Simulation summary

Task: estimate the r2SCAN result for MgAg$_{2}$PbSe$_{4}$ [I$\bar{4}$2m].
Answer: lowest optical phonon frequency at Γ (imaginary shown as negative) 29.77 cm^-1

Q: What does HSE06 give for Ag$_{2}$GaBO$_{4}$ [I$\bar{4}$]?
A: The lowest optical phonon frequency at Γ (imaginary shown as negative) is 74.55 cm^-1.

Q: What does HSE06 give for Ta$_{2}$NbMo$_{5}$ [I4/mmm]?
A: The lowest optical phonon frequency at Γ (imaginary shown as negative) is 123.2 cm^-1.

Q: What does PET-OMAD-S (machine-learned potential) give for CaMoSe4 [I4_1/a]?
A: The lowest optical phonon frequency at Γ (imaginary shown as negative) is 20.55 cm^-1.

Q: What does EAM (force field) give for L12 ZrPt$_{3}$ (+1.5% (001) biaxial strain, out-of-plane dimension fixed)?
A: The lowest optical phonon frequency at Γ (imaginary shown as negative) is 63.93 cm^-1.

Q: What does r2SCAN give for BaCdF$_{4}$ [Cmc2$_{1}$]?
A: The lowest optical phonon frequency at Γ (imaginary shown as negative) is 60.06 cm^-1, the average ε$_{∞}$ is 2.375 and the long-wavelength index of refraction (isotropic average) is 1.541.

Q: What does HSE06 give for Si$_{7}$C [Pm]?
A: The lowest optical phonon frequency at Γ (imaginary shown as negative) is 83.45 cm^-1.

Task: estimate the PET-OMAD-S (machine-learned potential) result for Ag$_{2}$ZnSiSSe$_{3}$ [Cm].
Answer: lowest optical phonon frequency at Γ (imaginary shown as negative) 40.65 cm^-1

Task: estimate the PET-OMat-S (machine-learned potential) result for ZrTiZn [I4mm].
Answer: lowest optical phonon frequency at Γ (imaginary shown as negative) 154.7 cm^-1

Q: What does PBEsol give for ordered PbSe$_{0.5}$Te$_{0.5}$ [R$\bar{3}$m] (-1.5% isotropic strain within the (0001) plane)?
A: The lowest optical phonon frequency at Γ (imaginary shown as negative) is 39.02 cm^-1.

Task: estimate the CHGNet 0.3.0+D3(BJ) (machine-learned potential) result for CO$_{2}$ [P4$_{2}$/mnm] (at 4 GPa) (remark: doubtful: it relaxed to a cell whose proportions differ from the given one's by over 8%).
Answer: lowest optical phonon frequency at Γ (imaginary shown as negative) 116.2 cm^-1

Task: estimate the r2SCAN result for B19 TiAu [Pmma] (-2% biaxial strain in the (100) plane).
Answer: lowest optical phonon frequency at Γ (imaginary shown as negative) 71.88 cm^-1

Q: What does MACE-MPA-0 (machine-learned potential) give for BeCdZn$_{2}$Se$_{4}$ [R3m]?
A: The lowest optical phonon frequency at Γ (imaginary shown as negative) is 31.15 cm^-1.

Q: What does SevenNet-0 (machine-learned potential) give for FeIr$_{2}$Ge [Fm$\bar{3}$m]?
A: The lowest optical phonon frequency at Γ (imaginary shown as negative) is -66.22 cm^-1.

Q: What does rVV10 give for TlSbS$_{3}$ [Cmc2$_{1}$]?
A: The lowest optical phonon frequency at Γ (imaginary shown as negative) is 25.28 cm^-1.

Task: estimate the PET-OMat-S (machine-learned potential) result for Mg$_{3}$Sc$_{3}$Rh$_{2}$ [P$\bar{6}$2m].
Answer: lowest optical phonon frequency at Γ (imaginary shown as negative) 76.41 cm^-1

Q: What does SevenNet-0 (machine-learned potential) give for ordered La$_{3}$As$_{1.5}$P$_{0.5}$ [Cm] ([100] axis strained uniaxially by +1%)?
A: The lowest optical phonon frequency at Γ (imaginary shown as negative) is 51.84 cm^-1.

Task: estimate the HSE06 result for TiPt$_{6}$Pd [P4/mmm] (+2% (001) biaxial strain, out-of-plane dimension fixed).
Answer: lowest optical phonon frequency at Γ (imaginary shown as negative) 82.62 cm^-1

Task: estimate the PBEsol result for YPt2Al3 [P6/mmm].
Answer: lowest optical phonon frequency at Γ (imaginary shown as negative) 100.4 cm^-1, 300 K lattice-scattering resistivity in the basal plane 34.23 μΩ-cm, phonon-induced electrical resistivity in the c direction at 300 K 15.16 μΩ-cm, electron-phonon coupling strength λ 0.737 and mean free path l$_{e}$ of conduction electrons at 300 K 7.680 nm

Task: estimate the PBEsol result for o-HfO$_{2}$ [Pca2$_{1}$] ([100] axis strained uniaxially by +1%).
Answer: lowest optical phonon frequency at Γ (imaginary shown as negative) 119.3 cm^-1, average κ$_{L}$ at 300 K 10.29 W m-1 K-1 and direction-averaged lattice contribution to the thermal conductivity at 300 K with every element isotopically pure 10.32 W m-1 K-1
Experimentally, unstrained HfO2 (phase not stated) has a thermal conductivity of 1.1 W/(m K) (298 K).

Task: estimate the PBEsol result for HfNb$_{2}$ [Cmcm] (in the TiNb$_{2}$ lattice).
Answer: lowest optical phonon frequency at Γ (imaginary shown as negative) 81.73 cm^-1

Q: What does r2SCAN give for CaAl$_{2}$B$_{2}$O$_{7}$ [R32] (at 8 GPa)?
A: The lowest optical phonon frequency at Γ (imaginary shown as negative) is -89.41 cm^-1, the average ε$_{∞}$ is 2.427, the long-wavelength index of refraction (isotropic average) is 1.558 and the birefringence Δn (n$_{e}$ − n$_{o}$) is -0.070.

Task: estimate the r2SCAN result for Ca$_{3}$BPO$_{3}$ [P6$_{3}$/mmc].
Answer: lowest optical phonon frequency at Γ (imaginary shown as negative) 83.24 cm^-1, average ε$_{∞}$ 4.562, long-wavelength index of refraction (isotropic average) 2.136 and birefringence Δn (n$_{e}$ − n$_{o}$) -0.118

Task: estimate the r2SCAN result for ordered In$_{0.75}$Ga$_{0.25}$As$_{0.75}$Sb$_{0.25}$ [Pm] ([001] axis strained uniaxially by +1.5%).
Answer: lowest optical phonon frequency at Γ (imaginary shown as negative) 36.14 cm^-1

Task: estimate the PBEsol result for In2Ga3P4Sb [R3m] (-0.8% biaxial strain in the (0001) plane).
Answer: lowest optical phonon frequency at Γ (imaginary shown as negative) 36.75 cm^-1

Q: What does HSE06 give for La$_{3}$AuGa$_{2}$ [P4/mmm] (-1.5% isotropic strain within the (001) plane)?
A: The lowest optical phonon frequency at Γ (imaginary shown as negative) is 46.75 cm^-1.

Task: estimate the SevenNet-l3i5 (machine-learned potential) result for CaLiScIn [F$\bar{4}$3m].
Answer: lowest optical phonon frequency at Γ (imaginary shown as negative) 103.2 cm^-1

Q: What does PBEsol give for MgScRu [P-62m]?
A: The lowest optical phonon frequency at Γ (imaginary shown as negative) is 64.65 cm^-1, the 300 K lattice-scattering resistivity in the basal plane is 49.14 μΩ-cm, the phonon-induced electrical resistivity in the c direction at 300 K is 28.70 μΩ-cm, the electron-phonon coupling strength λ is 0.367 and the mean free path l$_{e}$ of conduction electrons at 300 K is 5.385 nm.

Q: What does r2SCAN give for LuCr$_{2}$Si$_{2}$ [I4/mmm]?
A: The lowest optical phonon frequency at Γ (imaginary shown as negative) is 140.3 cm^-1.

Task: estimate the MACE-MPA-0+D3(BJ) (machine-learned potential) result for NaGaSTe [Cc] (remark: doubtful: it relaxed to a cell whose proportions differ from the given one's by over 8%).
Answer: lowest optical phonon frequency at Γ (imaginary shown as negative) 51.15 cm^-1

Q: What does r2SCAN give for Fe$_{6}$Al$_{3}$VSi$_{2}$ [Cmmm]?
A: The lowest optical phonon frequency at Γ (imaginary shown as negative) is 195.7 cm^-1.

Task: estimate the PBEsol result for ordered Ga$_{0.4}$Al$_{0.6}$P$_{0.2}$Sb$_{0.8}$ [R3m] (under +3% shear between [0001] and [11$\bar{2}$0]).
Answer: lowest optical phonon frequency at Γ (imaginary shown as negative) 35.27 cm^-1